Computed values

Within PBE linear response, Mn2LiGe in Cmcm, orthorhombic (transition: Néel) is found to have a Curie-Weiss temperature by linear response of -420 K, a magnon bandwidth by linear response of 200 meV and a magnon speed by linear response of 57.8 km/s.